Simulation summary

Within r²SCAN+rVV10, Dy2O3 (110) grown on InGaAs2 (112) [zincblende (110)] is found to have an ideal work of separation (W_sep) of 0.73 J/m^2, a shortest interatomic distance across the interface of 1.93 Å and an interface dipole potential step ΔV of -1.80 eV. Within MS2, LuRu2Ga2B in P4/mmm is found to have a formation energy from the elements of -0.53 eV per atom. SrZrV2O8 in P-3m1 was studied in PET-MAD-S 1.6 (machine-learned potential) (remark: without LO-TO splitting), where its highest-frequency Γ mode without LO–TO splitting equals 953 cm⁻¹. Within PET-OMat-S (machine-learned potential), NbRu2Al in Fm-3m (+1.5% biaxial strain parallel to (001), zero out-of-plane strain) is found to have an elastic strain energy of 10.52 meV atom⁻¹ and a half-trace of the in-plane stress tensor (compression negative) of 7.321 GPa. Within HSE06 + spin-orbit coupling, In0.9375Ga0.0625P/In0.5625Al0.4375As on InP(110) is found to have a conduction-band offset (In0.5625Al0.4375As minus In0.9375Ga0.0625P) of 0.174 eV, a valence-band offset (In0.9375Ga0.0625P minus In0.5625Al0.4375As) of -0.225 eV, a calculated band gap of In0.9375Ga0.0625P of 1.351 eV and a calculated band gap of In0.5625Al0.4375As of 1.299 eV. Within r²SCAN+U, Ca2Mo3O8 in P-1 is found to have an average on-site force constant of Ca of 123 N/m, an average on-site force constant of Mo of 422 N/m and an average on-site force constant of O of 199 N/m. Within PBEsol + spin-orbit coupling, LaSn2 in Cmmm is found to have a superconducting energy gap of 0.13 meV, a λ_L of 59 nm, a SC coherence length (ξ) of 610 nm, a phonon-enhanced Sommerfeld coefficient of 6.0 mJ/(K² mol of formula units), a density of states at the Fermi level for both spins of 0.55 per eV per atom and a ħΩ_p of 4.1 eV. An interstitial F atom adjacent to a substitutional Si impurity at the Zr site (F_i–Si_Zr) in baddeleyite (zirconia) was studied in HSE (remark: Si_Zr–F_i(+1) can rearrange into a lower defect; the host may rearrange around Si_Zr–F_i(0); Si_Zr–F_i can rearrange into a lower defect; the host may rearrange around Si_Zr–F_i(+1)), where its donor level (0/+1) above E_v equals 0.47 eV and its donor level (0/+1) below E_c equals 4.74 eV. Mn3Pt12Si in P4/mmm was studied in r²SCAN, where its (V_xx − V_yy)/V_zz at the Si site equals 0.00. C7H8FNO2S in P2_1/c was studied in r²SCAN+rVV10, where its V_zz(N) equals -10.0 ×10²¹ V/m², its (V_xx − V_yy)/V_zz at the N site equals 0.33, its size of the N NMR quadrupolar coupling C_Q equals 4.96 MHz, its frequency of the uppermost N NQR line equals 4.13 MHz, its V_zz(S) equals 4.19 ×10²¹ V/m² and its (V_xx − V_yy)/V_zz at the S site equals 0.60. Within r²SCAN, Sc2Mo2C3 in C2/m is found to have a bulk resistivity times mean free path along the axis where the product is largest of 49.7 ×10⁻¹⁶ Ω m². Mn2HfWO8 in Cmmm was studied in r²SCAN+U, where its first-order pressure coefficient of the electronic gap equals -49.3 meV/GPa, its calculated band gap volume deformation potential equals 6.91 eV, its calculated direct-gap volume deformation potential a_V equals 6.91 eV, its d ln M/d ln V equals 0.27 and its bulk modulus B equals 140 GPa. AcScSO6 in P312 was studied in HSE, where its calculated band gap E_g equals 4.30 eV. Within r²SCAN, Pd7AgAu4 in P-1 is found to have a bulk resistivity times mean free path along the axis where the product is largest of 17.2 ×10⁻¹⁶ Ω m² and a current spin polarization of 13 %. HgFe2Cl6 in P21/c was studied in r²SCAN+U+rVV10, where its onset of opposite-spin states below the top of the valence band equals 0.45 eV and its opposite-spin CBM relative to the overall CBM equals 1.25 eV. Within r²SCAN + spin-orbit coupling, KAlP2S7 in C2 is found to have an energy separation of the spin-split valence bands of 4 meV and a conduction-band spin splitting Δ_c of 0.00 meV.